At the r2SCAN level, Co2VSi in Fm-3m shows a modulus of rigidity of 110 GPa and a Young's modulus of elasticity of 287 GPa.
According to PBEsol, trigonal Hf2N in No. 164 has a modulus of rigidity of 93 GPa and a Young's modulus of elasticity of 238 GPa.
According to r2SCAN, tetragonal CaNiAuSi2 in No. 119 has a modulus of rigidity of 49.1 GPa, a Young's modulus of elasticity of 129 GPa, a Poisson's ratio ν of 0.31, a density of 6.89 g cm⁻³, an incompressibility K of 111 GPa and a universal elastic anisotropy index of 0.37.
At the r2SCAN level, rhombohedral ZnAlAsSe in No. 160 shows a modulus of rigidity of 38 GPa and a Young's modulus of elasticity of 95.5 GPa.
At the r2SCAN level, HfRuRhZn in Pmmm shows a modulus of rigidity of 84.5 GPa, a Young's modulus of elasticity of 222 GPa, a Poisson's ratio ν of 0.32, a density of 12.4 g cm⁻³, an incompressibility K of 201 GPa and a universal elastic anisotropy index of 0.30.
According to r2SCAN, Ba2AuAl2 in C2/c has a modulus of rigidity of 13.4 GPa, a Young's modulus of elasticity of 35.2 GPa, a Poisson's ratio ν of 0.31, a density of 5.64 g cm⁻³, an incompressibility K of 27.5 GPa and a universal elastic anisotropy index of 4.2.
According to r2SCAN+rVV10, triclinic C14H26N2O10 in No. 1 has a modulus of rigidity of 8.4 GPa, a Young's modulus of elasticity of 21.8 GPa, a Poisson's ratio ν of 0.31, a density of 1.53 g cm⁻³, an incompressibility K of 16.2 GPa and a universal elastic anisotropy index of 4.7.
At the r2SCAN level, rhombohedral Sc4Ni2Cu in No. 166 shows a modulus of rigidity of 28.5 GPa, a Young's modulus of elasticity of 77.3 GPa, a Poisson's ratio ν of 0.36, a density of 4.82 g cm⁻³, an incompressibility K of 89.0 GPa and a universal elastic anisotropy index of 1.3.
According to r2SCAN, Cs2K2O in Cmcm has a modulus of rigidity of 3 GPa and a Young's modulus of elasticity of 8 GPa.
At the r2SCAN level, orthorhombic Y3RuPt2In2Sn in No. 38 shows a modulus of rigidity of 42.7 GPa, a Young's modulus of elasticity of 113 GPa, a Poisson's ratio ν of 0.33, a density of 9.53 g cm⁻³, an incompressibility K of 109 GPa and a universal elastic anisotropy index of 0.34.
At the r2SCAN level, Rh2AgZn9 in P4/mmm shows a modulus of rigidity of 47.0 GPa, a Young's modulus of elasticity of 126 GPa, a Poisson's ratio ν of 0.34, a density of 8.99 g cm⁻³, an incompressibility K of 130 GPa and a universal elastic anisotropy index of 1.7.
At the r2SCAN level, rhombohedral Mg9Si5 in No. 167 shows a modulus of rigidity of 42.8 GPa, a Young's modulus of elasticity of 105 GPa, a Poisson's ratio ν of 0.22, a density of 2.20 g cm⁻³, an incompressibility K of 62.1 GPa and a universal elastic anisotropy index of 0.63.
According to r2SCAN+rVV10, monoclinic Ge2AsTe6 in No. 15 has a modulus of rigidity of 13.9 GPa, a Young's modulus of elasticity of 37.0 GPa, a Poisson's ratio ν of 0.33, a density of 6.40 g cm⁻³, an incompressibility K of 34.8 GPa and a universal elastic anisotropy index of 1.6.
At the r2SCAN level, tetragonal LaYMgZn in No. 99 shows a modulus of rigidity of 22.8 GPa, a Young's modulus of elasticity of 58.4 GPa, a Poisson's ratio ν of 0.28, a density of 4.88 g cm⁻³, an incompressibility K of 44.3 GPa and a universal elastic anisotropy index of 1.7.
According to r2SCAN, rhombohedral BaRh(BO3)2 in No. 148 has a modulus of rigidity of 39.3 GPa, a Young's modulus of elasticity of 106 GPa, a Poisson's ratio ν of 0.34, a density of 4.79 g cm⁻³, an incompressibility K of 106 GPa and a universal elastic anisotropy index of 3.0.
At the r2SCAN level, triclinic LaMnN3 in No. 2 shows a modulus of rigidity of 44.8 GPa, a Young's modulus of elasticity of 117 GPa, a Poisson's ratio ν of 0.31, a density of 5.77 g cm⁻³, an incompressibility K of 90.0 GPa and a universal elastic anisotropy index of 1.8.
According to r2SCAN+rVV10, Sn2O3 in C2/m has a modulus of rigidity of 29.9 GPa, a Young's modulus of elasticity of 71.3 GPa, a Poisson's ratio ν of 0.19, a density of 6.06 g cm⁻³, an incompressibility K of 25.9 GPa and a universal elastic anisotropy index of 5.7.
At the r2SCAN level, monoclinic Zr2Nb2C3 in No. 12 shows a modulus of rigidity of 141 GPa and a Young's modulus of elasticity of 344 GPa.
According to r2SCAN+rVV10, monoclinic AuScTe2 in No. 14 has a modulus of rigidity of 12.5 GPa, a Young's modulus of elasticity of 32.2 GPa, a Poisson's ratio ν of 0.29, a density of 7.27 g cm⁻³, an incompressibility K of 23.0 GPa and a universal elastic anisotropy index of 9.0.
At the r2SCAN level, rhombohedral LaNiIr2Al4 in No. 166 shows a modulus of rigidity of 64.4 GPa, a Young's modulus of elasticity of 164 GPa, a Poisson's ratio ν of 0.27, a density of 8.39 g cm⁻³, an incompressibility K of 116 GPa and a universal elastic anisotropy index of 0.93.
At the r2SCAN level, monoclinic Na4Ga3Ge3O12(OH) in No. 9 shows a modulus of rigidity of 19 GPa and a Young's modulus of elasticity of 52 GPa.
According to r2SCAN+rVV10, C12H14N4O3 in P-1 has a modulus of rigidity of 4.9 GPa, a Young's modulus of elasticity of 12.9 GPa, a Poisson's ratio ν of 0.33, a density of 1.46 g cm⁻³, an incompressibility K of 12.1 GPa and a universal elastic anisotropy index of 2.7.
According to r2SCAN, rhombohedral Hf2Ta4W6Si in No. 166 has a modulus of rigidity of 92 GPa and a Young's modulus of elasticity of 244 GPa.
According to r2SCAN+rVV10, C6H8O6 in P21 has a modulus of rigidity of 11.3 GPa, a Young's modulus of elasticity of 28.9 GPa, a Poisson's ratio ν of 0.28, a density of 1.87 g cm⁻³, an incompressibility K of 22.2 GPa and a universal elastic anisotropy index of 0.94.
According to r2SCAN, monoclinic Ca2TiReO6 in No. 14 has a modulus of rigidity of 97 GPa and a Young's modulus of elasticity of 250 GPa.
According to r2SCAN+rVV10, tetragonal La5PdSe4 in No. 139 has a modulus of rigidity of 32.7 GPa, a Young's modulus of elasticity of 85.3 GPa, a Poisson's ratio ν of 0.31, a density of 6.61 g cm⁻³, an incompressibility K of 73.3 GPa and a universal elastic anisotropy index of 1.8.
According to r2SCAN, Ca2Pt2O7 in Fd-3m has a modulus of rigidity of 72.9 GPa, a Young's modulus of elasticity of 190 GPa, a Poisson's ratio ν of 0.30, a density of 7.25 g cm⁻³, an incompressibility K of 163 GPa and a universal elastic anisotropy index of 0.03.
According to r2SCAN, trigonal Ag4GaAl7 in No. 164 has a modulus of rigidity of 30.9 GPa, a Young's modulus of elasticity of 83.7 GPa, a Poisson's ratio ν of 0.35, a density of 5.81 g cm⁻³, an incompressibility K of 94.6 GPa and a universal elastic anisotropy index of 0.99.
According to r2SCAN, tetragonal La6FeIn2 in No. 139 has a modulus of rigidity of 20.2 GPa, a Young's modulus of elasticity of 51.0 GPa, a Poisson's ratio ν of 0.26, a density of 6.53 g cm⁻³, an incompressibility K of 35.3 GPa and a universal elastic anisotropy index of 0.20.
According to r2SCAN, Sc4AgIn3 in P4/mmm has a modulus of rigidity of 35.9 GPa, a Young's modulus of elasticity of 92.9 GPa, a Poisson's ratio ν of 0.29, a density of 6.03 g cm⁻³, an incompressibility K of 74.8 GPa and a universal elastic anisotropy index of 1.9.
According to r2SCAN, tetragonal La2Ni3PdSi4 in No. 115 has a modulus of rigidity of 62.8 GPa, a Young's modulus of elasticity of 162 GPa, a Poisson's ratio ν of 0.29, a density of 6.73 g cm⁻³, an incompressibility K of 129 GPa and a universal elastic anisotropy index of 0.74.
At the r2SCAN level, rhombohedral La2MnIr3 in No. 166 shows a modulus of rigidity of 46.0 GPa, a Young's modulus of elasticity of 125 GPa, a Poisson's ratio ν of 0.36, a density of 13.2 g cm⁻³, an incompressibility K of 143 GPa and a universal elastic anisotropy index of 1.1.